r2SCAN+rVV10 with HSE06 band edges gives fluorine replacing sulfur in 4H-SnS₂ (Wyckoff position 2b at (1/3, 2/3, 0.38), growth conditions that minimize the defect formation energy) (remark: further charges may be stable) an E_form at the VBM (q = +1) of -0.99 eV and an E_form at the VBM (q = -1) of 3.25 eV. a learned potential gives amorphous Si₀.₅₁Mg₀.₄₂Ti₀.₀₇O₁.₃₈N₀.₁₄ a density (d) of 2.711 g/cm3, a total atomic number density of 79.176 atoms/nm³ and an average cation coordination of 4.405. r2SCAN meta-GGA predicts that ScMo(BO3)2 (space group R-3) has a crystal density of 4.28 g/cm3, a decomposition energy ΔEd (compound minus competing phases) of 40 meV per atom and a cohesive energy of the solid of 6.62 eV per atom. r2SCAN meta-GGA predicts that CaAg₂F₈ (space group I422, tetragonal) (remark: signs depend on the cell's orientation) has a linear electro-optic coefficient r41 of -0.81 pm/V. r2SCAN shifted to the HSE06 gap+SOC predicts that KTlPb₂Br₆ (space group R3, rhombohedral) has a calculated onset–gap separation (E_onset − E_gap) of 0.05 eV, an E_onset (direct absorption, α = 10/μm) of 3.04 eV, an α at 589 nm (direct transitions only) of 0.00 per μm and a theoretical maximum power conversion efficiency of a 0.5 μm thick solar cell from direct absorption of 17.6 %. r2SCAN with HSE06 band edges gives Zr on La's site in SrLaGaO4 (space group I4mm) (remark: further charges may be stable) a ZPL for capture of a valence-band hole (initial charge state 0) of 4.23 eV, a lattice reorganization energy λ (h⁺ capture, initial q = 0) of 1.27 eV, a mean phonon energy ħω for hole capture at q = 0 of 44 meV, a classical hole capture barrier from the configuration coordinate diagram (initial charge 0) of 1.72 eV, a peak photon energy emitted if hole capture by the 0 charge state is radiative of 2.95 eV and a PL band width W(300 K) for hole capture by the 0 state of 0.67 eV. r2SCAN meta-GGA gives AgMnOTe (space group P4/nmm) an Im ε_inter at ħω = 3 eV of 7.8 and an Im ε_inter at ħω = 5 eV of 6.5. r2SCAN and r2SCAN+rVV10 predicts that HgCd₃Te₄ (space group I4̄2m, tetragonal) has a high-frequency dielectric constant ε∞ of 8.69, an ionic dielectric constant of 4.23, a refractive index n of 2.95, a refractive index anisotropy (Δn) of 0.003, a reflectivity below the band gap of 0.244 and an electronic dipole polarizability of 47.6 Å³ per formula unit. DFT (PBEsol) gives Y₃FeAl₅ (space group P6̄2m, hexagonal) (remark: not the ground state) a bulk modulus K of 84 GPa. DFT (PBEsol) gives the CaScB₄ (112̄0) surface (space group P6/mmm, hexagonal) (7.9 Å thick film) a vacuum work function of 3.38 eV. r2SCAN+rVV10 gives 1L-GaGeTe/1L-ZrNCl an interlayer binding energy of 12.1 meV/Å^2, an interlayer separation of 3.63 Å and an interface dipole potential step of 0.0599 eV. r2SCAN+rVV10 gives LaSbTe (space group Pnma, orthorhombic) a La 5d orbital occupancy per atom of 2.0, a La 4f orbital occupancy per atom of 0.2, a lanthanum 4f band centre (filled states only, Fermi level at zero) of -1.42 eV, a Sb 5s orbital occupancy per atom of 1.7, an antimony 5s band centre (filled states only, Fermi level at zero) of -9.04 eV and a Sb 5p orbital occupancy per atom of 3.3.